DFT (PBEsol) predicts that tetragonal CsNaMg₂Bi₂ [P4mm, no. 99] has a volume of the unit cell of 211.1 Å³ and a number of formula units Z of 1.
r2SCAN+rVV10 gives rhombohedral CdSiTe₃ [R-3, no. 148] a volume of the unit cell (hexagonal axes, 30 atoms) of 910.8 Å³.
DFT-LDA gives MnPtAgGa [F-43m] a volume of the unit cell of 230.0 Å³ and a number of formula units Z of 4.
r2SCAN+rVV10 gives CaTe3 [C2/m] a volume of the unit cell (Z = 2) of 277.0 Å³.
DFT (PBEsol) predicts that TiRu2RhAl2 [P2/m] has a volume of the unit cell of 80.97 Å³, a number of atoms in the cell of 6 and a volume per atom of 13.50 Å³.
r2SCAN meta-GGA gives Ti2Fe5SiB2 [P4/mbm] a volume of the unit cell of 203.8 Å³ and a number of formula units Z of 2.
r2SCAN+rVV10 gives orthorhombic K₃Cu₃Se₂S [Cmcm, no. 63] a volume of the unit cell of 1009 Å³, a number of formula units Z of 4 and a volume per atom of 28.04 Å³.
optB86b-vdW predicts that ilmenite CdTiO₃ [R-3, no. 148] has a volume of the unit cell (hexagonal axes, Z = 6) of 356.4 Å³.